Calculated properties

[r²SCAN+U] Mn₃Fe(PO₄)₆ (space group R3): cell volume V (hexagonal axes) = 1220 Å³, number of formula units Z = 3, volume per atom = 11.96 Å³